Simulation summary

formula & symmetry & functional & result \\
\hline
NaZr$_{2}$VF$_{11}$ & C2/m, no. 12 & r²SCAN+U & unit cell volume (Z = 2) 435.0 Å³ \\
ordered Sc$_{0.75}$Al$_{0.25}$N & I-43m, no. 217 & r2SCAN meta-GGA & unit cell volume 681.6 Å³; number of atoms in the cell 64 \\
GdAu$_{2}$Ga$_{2}$ & P4/nmm, no. 129 & PBE+U & unit cell volume (10 atoms) 203.8 Å³ \\
KOsO3 & Pm-3m & r2SCAN meta-GGA & unit cell volume 58.95 Å³; number of formula units Z 1; volume per atom 11.79 Å³ \\
Nb$_{3}$W$_{2}$Si$_{3}$C & P4/mmm, no. 123 & r²SCAN+rVV10 & unit cell volume (Z = 1) 129.0 Å³ \\
Ga$_{2}$Al$_{2}$P$_{3}$Sb & R3m, no. 160 & PET-MAD-S 1.6 (machine-learned potential) & unit cell volume (hexagonal axes) 538.0 Å³; number of formula units Z 3 \\
In6IrO12 & R-3 & r2SCAN meta-GGA & unit cell volume (hexagonal axes) 698.2 Å³; number of formula units Z 3; volume per atom 12.25 Å³ \\
YMnAu$_{4}$ & P4/mmm, no. 123 & MACE-MPA-0 (machine-learned potential) & unit cell volume (Z = 1) 116.6 Å³ \\
InGaTe$_{2}$ & Cm, no. 8 & PET-OMat-S (machine-learned potential) & unit cell volume 525.8 Å³; number of formula units Z 4 \\
In$_{3}$BP$_{4}$ & P-4m2, no. 115 & r2SCAN meta-GGA & unit cell volume (8 atoms) 173.9 Å³; volume per atom 21.73 Å³ \\
RbZn$_{4}$Sb$_{3}$ & R-3m, no. 166 & DFT (PBE) & unit cell volume (hexagonal axes) 679.4 Å³; number of atoms in the cell 24; volume per atom 28.31 Å³ \\
CdPbSe$_{2}$ & P4/mmm, no. 123 & PBEsol+SOC & unit cell volume (Z = 1) 101.1 Å³ \\
K4EuSi2Te6 & R3 & DFT (PBE) & unit cell volume (hexagonal axes) 1475 Å³; number of atoms in the cell 39 \\
CoAgAl & I4mm, no. 107 & MACE-MPA-0 (machine-learned potential) & unit cell volume 84.31 Å³; number of atoms in the cell 6 \\
Co3O4 & P2/m & r²SCAN+rVV10 & unit cell volume (7 atoms) 65.24 Å³; volume per atom 9.320 Å³ \\
Sr$_{12}$Lu$_{23}$InO$_{48}$ & Cm, no. 8 & r2SCAN meta-GGA & unit cell volume 2360 Å³; number of formula units Z 2; volume per atom 14.05 Å³ \\
garnet-type Ca$_{3}$Zn$_{3}$Te$_{2}$O$_{12}$ & - & r²SCAN+rVV10 & unit cell volume (160 atoms) 1966 Å³ \\
AgAsSeO$_{6}$ & P312, no. 149 & r2SCAN meta-GGA & unit cell volume 108.0 Å³; number of formula units Z 1 \\
B-Nb$_{2}$O$_{5}$ & C2/c, no. 15 & rev-vdW-DF2 & unit cell volume (28 atoms) 339.4 Å³; volume per atom 12.12 Å³ \\
CaMg$_{2}$ & P6$_{3}$/mmc, no. 194 & B3LYP & unit cell volume 342.7 Å³; number of atoms in the cell 12 \\
B2 CoFe & Pm-3m & DFT-LDA & unit cell volume (Z = 1) 21.11 Å³ \\
Cu$_{3}$N & Pm-3m, no. 221 & r²SCAN-L & unit cell volume (Z = 1) 55.28 Å³ \\
Ba$_{4}$Cu$_{2}$P$_{3}$Cl$_{3}$ & C2/m, no. 12 & DFT (PBEsol) & unit cell volume (24 atoms) 685.1 Å³ \\
Mn$_{5}$PdPt$_{4}$ & P4/m, no. 83 & r2SCAN meta-GGA & unit cell volume (10 atoms) 146.9 Å³ \\